Computed values

- Ti4CoIr3 (#139): DFT (r2SCAN) formation energy relative to the convex hull 27 meV/atom, cohesive energy (E_coh) 6.42 eV atom⁻¹, N(EF) 0.71 per eV per atom, unrenormalised electronic heat capacity coefficient 13.36 mJ/(mol K²), D_calc 11.73 g/cc, formation energy with SOC -0.817 eV atom⁻¹
- HfFeCoSn (#216): DFT (r2SCAN) formation energy relative to the convex hull 76 meV/atom, cohesive energy (E_coh) 4.99 eV atom⁻¹, N(EF) 0.30 per eV per atom, unrenormalised electronic heat capacity coefficient 2.84 mJ/(mol K²), D_calc 11.23 g/cc, formation energy with SOC -0.234 eV atom⁻¹
- LiCrMo2O8 (P-1): r2SCAN+U S_vib(50 K) 17 J/(mol K), S_vib(100 K) 59 J/(mol K), S_vib(200 K) 152 J/(mol K), S_vib(298 K) 232 J/(mol K), S_vib(600 K) 404 J/(mol K), S_vib(1000 K) 547 J/(mol K)
- Rh7Al (#225): DFT (r2SCAN) formation energy relative to the convex hull 8 meV/atom, cohesive energy (E_coh) 5.49 eV atom⁻¹, N(EF) 0.88 per eV per atom, unrenormalised electronic heat capacity coefficient 16.64 mJ/(mol K²), D_calc 11.35 g/cc